Calculated properties

formula & symmetry & functional & result \\
\hline
FePd2 & #139 & DFT-r2SCAN & total magnetic moment 4.02 μB per formula unit \\
YCrS3 & #62 & DFT-r2SCAN & total spin moment 0.00 μB/formula unit \\